We ran r²SCAN on a substitutionally disordered alloy of MgSixGe1−xP2 (x = 0.75) (I-42d) and found that its average Si–P nearest-neighbor distance is 2.26 angstrom and its average Ge–P nearest-neighbor distance is 2.33 angstrom. When Ca2LaBiN (P4/mmm) is calculated with r2SCAN+rVV10, the ρλ figure of merit along the worst transport axis is 24.3 ×10⁻¹⁶ Ω m². We ran r²SCAN on orthorhombic BaAgAuZn2 (Imm2) and found that its DOS at EF with SOC is 0.45 per eV per atom. We ran r2SCANh on LuCo3 (R-3m) and found that its cell length a is 5.049 angstrom and its cell length c is 23.491 angstrom. As measured, it has a = 4.955, c = 24.101 Å (PuNi3 type, X-ray diffraction). We ran r2SCAN+U on monoclinic Pu2Cl3F (C2/m) and found that its max. atomic-sphere spin moment ms is 5.11 μB. When orthorhombic ordered Ta0.25Nb0.75O2F (Pmm2) is calculated with evGW0@r2SCAN, the calculated energy gap is 3.81 eV. We ran r²SCAN on orthorhombic ZrAuZn2 (Cmcm) and found that its plasma frequency ωp is 3.92 eV, its r.m.s. Fermi speed is 4.63 ×10⁵ m/s, its resistivity–mean free path product (ρλ) is 16.1 ×10⁻¹⁶ Ω m², its minimum plasma energy ħω_p is 3.29 eV, its maximum Drude plasma frequency is 4.45 eV and its product of bulk resistivity and mean free path (ρ0λ) along the optimal axis is 13.3 ×10⁻¹⁶ Ω m². When trigonal LiZr3Se6 (P-3m1) is calculated with r2SCAN+rVV10, the atomic volume is 23.3 Å³ per atom. When U2NpO6 (P-3m1) is calculated with r2SCAN+U, the U-site μ_spin magnitude (incl. SOC) is 1.59 μB, the Np-site μ_spin magnitude (incl. SOC) is 2.59 μB and the total spin magnetic moment with spin-orbit coupling is 6.65 μB per formula unit. When rhombohedral V2RhC (R-3m) is calculated with PET-OMat-S (machine-learned potential), the lowest zone-center optical phonon frequency (negative if imaginary) is 92.81 cm⁻¹. When orthorhombic SrMgN (Cmcm) is calculated with r2SCAN+rVV10, the real part ε1 of the complex permittivity for 633 nm light is 1.7 and the Im(ε) at 633 nm is 0.56. When Rh6Ga5Ge (Cmmm) is calculated with r²SCAN, the DOS(EF) is 0.36 per eV per atom.